Calculated properties

N<sub>3</sub>NbTi<sub>2</sub> [P-3m1, No. 164] / DFT (PBEsol) / unit cell volume (6 atoms): 58.24 Å³
Ca<sub>8</sub>Cr<sub>7</sub>O<sub>32</sub>V [I222, No. 23] / r2SCAN+U / unit cell volume (Z = 2): 1315 Å³
ordered Sc<sub>0.5</sub>Ga<sub>0.5</sub>N [Pmmn, No. 59] / PET-OMat-S (machine-learned potential) / unit cell volume: 85.57 Å³ / number of atoms in the cell: 8 / volume per atom: 10.70 Å³
Hg2SeTe [R3m] / PBE+D3(BJ) / unit cell volume (hexagonal axes): 388.0 Å³ / number of atoms in the cell: 12
Pb2TiSnO6 [Amm2] / MACE-MPA-0 (machine-learned potential) / unit cell volume (20 atoms): 275.1 Å³
Al<sub>6</sub>Cu<sub>2</sub>LaY [Amm2, No. 38] / MACE-MPA-0 (machine-learned potential) / unit cell volume (20 atoms): 381.0 Å³
HCdOCl [P63mc] / DFT (r2SCAN) / unit cell volume: 121.3 Å³ / number of formula units Z: 2 / volume per atom: 15.16 Å³
W2S3Se [Pm] / r2SCAN+D3(BJ) / unit cell volume: 111.9 Å³ / number of formula units Z: 1
InSbSeTe<sub>2</sub> [Cm, No. 8] / rev-vdW-DF2 / unit cell volume: 599.4 Å³ / number of formula units Z: 4
Cd<sub>2</sub>PbS<sub>3</sub> [Imm2, No. 44] / DFT (PBE) / unit cell volume (12 atoms): 353.3 Å³ / volume per atom: 29.45 Å³
Lu<sub>6</sub>O<sub>12</sub>Te [R-3, No. 148] / DFT (r2SCAN) / unit cell volume (hexagonal axes): 736.2 Å³ / number of formula units Z: 3
Ba<sub>5</sub>O<sub>15</sub>Sr<sub>2</sub>Ta<sub>3</sub> [I4, No. 79] / DFT (r2SCAN) / unit cell volume: 1560 Å³ / number of atoms in the cell: 100 / volume per atom: 15.60 Å³